DFT (PBEsol) run on Li4Zn3 (space group I4/mmm) finished: lowest optical phonon at the zone centre (negative if imaginary) = 55.48 cm⁻¹
r²SCAN+rVV10 run on monoclinic Bi3IrS6 (space group P2_1/m) finished: mean Bader charge (Bi) = 1.27 e, mean Bader charge (Ir) = 0.59 e, mean Bader charge (S) = -0.73 e
PET-OMat-S (machine-learned potential) run on orthorhombic Mo3RhAl4 (space group Cmmm) finished: lowest optical phonon at the zone centre (negative if imaginary) = -47.59 cm⁻¹
r2SCAN meta-GGA run on rhombohedral Sc2SeS (space group R-3m) finished: elastic constant (C11) = 158 GPa, elastic constant (C12) = 59.7 GPa, elastic constant (C13) = 66.8 GPa, elastic constant (C33) = 158 GPa, elastic constant (C44) = 72.7 GPa, elastic constant (C14) = 28.9 GPa